First-principles data

| Formula | Space group | Functional | Result |
|---|---|---|---|
| MgAl2Te4 | I-4, #82 | HSE06 | mean atomic volume 32.8 Å³/atom |
| Sc6SbP2S3 | C2/m, #12 | r²SCAN | formation energy per atom -1.80 eV per atom |